DFT results

Within r2SCAN+rVV10, K3Br2Cl in P-3m1 is found to have a density of states effective mass for electrons of 0.40 m_0, a CB effective density of states at 300 K of 6.4e+18 cm^-3, an energy separation to the next conduction band of 1.34 eV, an effective mass of a hole (m*_h) of 3.7 m_0, a density-of-states mass m_d* for holes of 5.5 m_0 and a N_V (300 K) of 3.2e+20 cm^-3.
CrYbTeO6 in P-31c was studied in r2SCAN+U, where its density of states effective mass for electrons equals 25 m_0, its CB effective density of states at 300 K equals 3.2e+21 cm^-3, its energy distance to the next-lowest conduction band with the same spin orientation equals 0.00 eV, its effective mass of a hole (m*_h) equals 5.8 m_0, its density-of-states mass m_d* for holes equals 7.4 m_0 and its N_V (300 K) equals 5.1e+20 cm^-3.
Within r2SCAN+U, Mn2(SO4)3 in P21/c is found to have a density of states effective mass for electrons of 7.1 m_0, a CB effective density of states at 300 K of 4.8e+20 cm^-3, an energy distance to the next-lowest conduction band with the same spin orientation of 0.00 eV, an energy offset to the CBM of the other spin channel of 2.30 eV, an effective mass of a hole (m*_h) of 4.4 m_0 and a density-of-states mass m_d* for holes of 2.6 m_0.
Within r2SCAN, HfCuKSeS2 in Cmcm is found to have a density of states effective mass for electrons of 2.3 m_0, a CB effective density of states at 300 K of 8.9e+19 cm^-3, an energy separation to the next conduction band of 0.00 eV, an effective mass of a hole (m*_h) of 0.57 m_0, a density-of-states mass m_d* for holes of 1.4 m_0 and a N_V (300 K) of 4e+19 cm^-3.
Be2BiRbCl8 in R-3 was studied in r2SCAN+rVV10, where its density of states effective mass for electrons equals 7.4 m_0, its CB effective density of states at 300 K equals 5.1e+20 cm^-3, its energy separation to the next conduction band equals 0.00 eV, its effective mass of a hole (m*_h) equals 6.7 m_0, its density-of-states mass m_d* for holes equals 14 m_0 and its N_V (300 K) equals 1.3e+21 cm^-3.
Within r2SCAN+rVV10, DyPm2Rb3Te6 in C2/m is found to have a density of states effective mass for electrons of 1.3 m_0, a CB effective density of states at 300 K of 3.8e+19 cm^-3, an energy separation to the next conduction band of 0.20 eV, an effective mass of a hole (m*_h) of 0.53 m_0, a density-of-states mass m_d* for holes of 1.0 m_0 and a N_V (300 K) of 2.7e+19 cm^-3.
Within r2SCAN+rVV10, C18H14N8 in P-1 is found to have a density of states effective mass for electrons of 6.0 m_0, a CB effective density of states at 300 K of 3.6e+20 cm^-3, an energy separation to the next conduction band of 0.22 eV, an effective mass of a hole (m*_h) of 16 m_0, a density-of-states mass m_d* for holes of 13 m_0 and a N_V (300 K) of 1.2e+21 cm^-3.
Within r2SCAN, MgZnGeO4 in Imma is found to have a density of states effective mass for electrons of 0.30 m_0, a CB effective density of states at 300 K of 4.1e+18 cm^-3, an energy separation to the next conduction band of 1.70 eV, an effective mass of a hole (m*_h) of 2.1 m_0, a density-of-states mass m_d* for holes of 6.6 m_0 and a N_V (300 K) of 4.2e+20 cm^-3.
Within r2SCAN, PbCrPuO6 in P-31c is found to have a density of states effective mass for electrons of 13 m_0, a CB effective density of states at 300 K of 1.2e+21 cm^-3, an energy distance to the next-lowest conduction band with the same spin orientation of 0.00 eV, an energy offset to the CBM of the other spin channel of 0.62 eV, an effective mass of a hole (m*_h) of 3.8 m_0 and a density-of-states mass m_d* for holes of 5.4 m_0.
AcKSiS4 in P2_1/m was studied in r2SCAN+rVV10, where its density of states effective mass for electrons equals 1.6 m_0, its CB effective density of states at 300 K equals 5.2e+19 cm^-3, its energy separation to the next conduction band equals 0.60 eV, its effective mass of a hole (m*_h) equals 0.88 m_0, its density-of-states mass m_d* for holes equals 4.9 m_0 and its N_V (300 K) equals 2.8e+20 cm^-3.
Within r2SCAN, AuPtAgF6 in P-31c is found to have a density of states effective mass for electrons of 0.60 m_0, a CB effective density of states at 300 K of 1.2e+19 cm^-3, an energy separation to the next conduction band of 0.56 eV, an effective mass of a hole (m*_h) of 2.9 m_0, a density-of-states mass m_d* for holes of 5.5 m_0 and a N_V (300 K) of 3.3e+20 cm^-3.
Cs3Na2PuCl9 in P-3m1 was studied in r2SCAN+rVV10, where its density of states effective mass for electrons equals 8.2 m_0, its CB effective density of states at 300 K equals 5.9e+20 cm^-3, its energy distance to the next-lowest conduction band with the same spin orientation equals 0.21 eV, its energy offset to the CBM of the other spin channel equals 1.08 eV, its effective mass of a hole (m*_h) equals 3.8 m_0 and its density-of-states mass m_d* for holes equals 8.7 m_0.